First-principles data

Crystal & Symmetry & Theory & Remark & Result \\
\hline
tetragonal V$_2$Cr$_3$ & I4/mmm, #139 & PET-OMat-S (machine-learned potential) & - & volume of the conventional unit cell (Z = 2) 121.9 Å³; volume per atom 12.19 Å³ \\
zinc-blende strontium oxide & - & rigid-ion Morse (force field) & - & volume of the conventional unit cell 185.4 Å³; number of atoms in the cell 8 \\
trigonal W$_2$RuNi$_2$Si$_4$ & P3m1, #156 & SevenNet-0 (machine-learned potential) & doubtful: it relaxed to a cell whose proportions differ from the given one's by over 8% & volume of the conventional unit cell 133.1 Å³; number of formula units Z 1 \\
orthorhombic TiSi$_2$O$_6$ & C222, #21 & DFT-PBEsol & - & volume of the conventional unit cell (Z = 2) 283.4 Å³ \\
rhombohedral ScInN$_2$ & R$\bar{3}$m, #166 & DFT-r2SCAN & - & volume of the conventional unit cell (hexagonal axes) 287.9 Å³; number of atoms in the cell 24 \\
cubic Sc$_2$O & Fd$\bar{3}$m, #227 & DFT-r2SCAN & - & volume of the conventional unit cell (Z = 16) 743.5 Å³; volume per atom 15.49 Å³ \\
monoclinic Pb$_2$VO$_2$(SeO$_3$)$_2$Cl & P2$_1$, #4 & r²SCAN+rVV10 & - & volume of the conventional unit cell 431.8 Å³; number of formula units Z 2; volume per atom 15.42 Å³ \\
orthorhombic calcium stannate & Imma, #74 & DFT-r2SCAN & - & volume of the conventional unit cell 250.4 Å³; number of atoms in the cell 20 \\
NiPdO4 & P2/c & r²SCAN+rVV10 & - & volume of the conventional unit cell 112.4 Å³; number of formula units Z 2 \\
orthorhombic Y$_2$SeS$_2$ & Pnma, #62 & DFT-r2SCAN & - & volume of the conventional unit cell (20 atoms) 454.0 Å³; volume per atom 22.70 Å³ \\
CaWO4 & I41/a & r²SCAN, at 300 K with vibrations & - & volume of the conventional unit cell (24 atoms) 316.1 Å³; volume per atom 13.17 Å³ \\
tetragonal Ga$_2$Al$_2$NAs$_3$ & P$\bar{4}$m2, #115 & DFT-PBEsol & - & volume of the conventional unit cell (8 atoms) 150.1 Å³; volume per atom 18.77 Å³ \\